Crystal  Symmetry  Functional  Result
HfZrTiN3  P21/m  r²SCAN  cell volume (Z = 2) 132.9 Å³
Tl2O3  Ia-3  revPBE  cell volume (80 atoms) 1277 Å³
Ba2HfReN5  P4/nmm, #129  r²SCAN  cell volume (Z = 2) 318.1 Å³
Na2PtH6  Fm-3m, #225  PET-OMat-S+D3(BJ) (machine-learned potential)  cell volume (Z = 4) 361.9 Å³